Simulation summary

- orthorhombic MnRb₂Te₂ (Ibam, orthorhombic), T/K = 300: r²SCAN+rVV10 cubic forces at classical thermal displacements percent of harmonic 26, four phonon percent of heat carrying phonons scattering 12, tunnelling percent of conductivity 10
- InGa2Al2As5 (R3m): optB86b-vdW (remark: doubtful: it includes the strain energy of another functional's geometry) formation energy -0.34 eV/atom
- tetragonal AsIn₂Sb (P-4m2, tetragonal): r²SCAN+rVV10 rms displacement at 298 K (In, c) 0.120 Å, rms displacement at 298 K (In, perpendicular to c) 0.120 Å, rms displacement at 298 K (Sb, c) 0.107 Å, rms displacement at 298 K (Sb, perpendicular to c) 0.113 Å, rms displacement at 298 K (As, c) 0.112 Å, rms displacement at 298 K (As, perpendicular to c) 0.107 Å
- LaMoO4Cl (P21/c): r2SCAN mean Bader charge (La) 2.26 e, mean Bader charge (Mo) 2.79 e, mean Bader charge (O) -1.07 e, mean Bader charge (Cl) -0.75 e
- orthorhombic CaGe₃La (Fmmm, orthorhombic): PBEsol formation energy -0.69 eV/atom
- MgCN2 (R-3m), -1% uniaxial strain along [0001]: HSE06 calculated band gap 5.23 eV
- orthorhombic Ba₂BiInS₅ (Cmc2₁, orthorhombic): r²SCAN+rVV10 electron mass (along a) 0.19 m_e, electron mass (along c) 0.39 m_e, electron mass (along b) 0.72 m_e
- tetragonal MgSe₂Zn (I-42d, tetragonal), vacant Se site (VSe), under the most favorable growth conditions for the defect: r²SCAN+rVV10 with HSE06 band edges formation energy with Fermi level in mid gap 2.43 eV